Calculated properties

Formula, Symmetry, Theory, Result
Ta₃NbCo₈, "Imm2, #44", DFT-PBEsol, volume of the unit cell 586.1 Å³; number of formula units Z 4; volume per atom 12.21 Å³
TaInO₂, "R-3m, #166", DFT (LDA), unit cell volume (hexagonal axes) 165.3 Å³; number of atoms in the cell 12
MgFeRuSi, "F-43m, #216", DFT (r2SCAN), unit cell volume 205.6 Å³; number of formula units Z 4
Ir₂SiO₇, "P2₁, #4", DFT (r2SCAN), volume of the unit cell (20 atoms) 244.2 Å³